First-principles data

The (110) surface plane of intermetallic PdCu2Al (F-43m) (thickness t = 6.3 Å) was studied in r2SCAN meta-GGA, where its mean NN distance equals 2.524 Å, its slab thickness between the outermost nuclei equals 4.188 Å and its closest atom–atom distance equals 2.490 Å. Within r2SCAN meta-GGA, titanium carbide (Immm) (at the lattice parameters of TiB) is found to have a mean NN distance of 2.159 Å and a mean C-site bond distance (CN = 2) of 2.159 Å. Within r2SCAN meta-GGA, intermetallic Ta2Ag (P4/nmm) (at the lattice parameters of Ta2Pd) is found to have a mean NN distance of 2.788 Å and a mean Ag-site bond distance (CN = 14) of 2.973 Å. Within r2SCAN meta-GGA, zirconium niobium nitride (ZrNbN2) (P4/mmm) (+3.38% shear deformation between [110] and [001]) is found to have a mean NN distance of 2.248 Å, a minimum first-shell coordination distance d_min of N of 2.248 Å and a maximum first-shell N–neighbour separation r_max of 2.252 Å. Within DFT (PBEsol), the (010) surface plane of titanium cobalt silicide (TiCoSi) (P2_1/m) (thickness t = 7.3 Å) is found to have a mean NN distance of 2.303 Å, a slab thickness between the outermost nuclei of 5.981 Å and a closest atom–atom distance of 2.201 Å. cadmium platinum silicide (CdPtSi) (Pnma) (at the lattice parameters of MgPtSi) was studied in r2SCAN meta-GGA, where its mean NN distance equals 2.542 Å and its mean Cd-site bond distance (CN = 16) equals 3.062 Å. Within r2SCAN meta-GGA, In5AlP4Sb2 (Cm) (uniaxial [010] strain of +1%, laterally clamped) is found to have a mean NN distance of 2.552 Å, a minimum first-shell coordination distance d_min of Sb of 2.638 Å and a maximum first-shell Sb–neighbour separation r_max of 2.837 Å. Within r2SCAN meta-GGA, intermetallic Ni3Cu7 (C2/m) ((010) biaxial strain, ε_∥ = +3%, ε_⊥ = 0) is found to have a mean NN distance of 2.534 Å, a minimum first-shell coordination distance d_min of Ni of 2.524 Å and a maximum first-shell Ni–neighbour separation r_max of 2.600 Å. Ti6CuGa2 (P-62m) (on the lattice of Sc6CuGa2) was studied in r2SCAN meta-GGA, where its mean NN distance equals 2.837 Å and its average Ti-site bond length (first coordination sphere) equals 3.121 Å. Within r2SCAN meta-GGA, the (110) surface plane of intermetallic BaCd2 (Imma) (thickness t = 4.4 Å) is found to have a mean NN distance of 3.100 Å, a slab thickness between the outermost nuclei of 3.115 Å and a closest atom–atom distance of 2.947 Å. SnGePAs (R3m) (at the lattice parameters of ZnGePAs) was studied in r2SCAN meta-GGA, where its mean NN distance equals 2.337 Å and its mean Sn-site bond distance (CN = 4) equals 2.526 Å. Within r2SCAN meta-GGA, intermetallic NbPdAl (I4mm) (at the lattice parameters of NbPdGa) is found to have a mean NN distance of 2.650 Å and a mean Al-site bond distance (CN = 12) of 2.762 Å.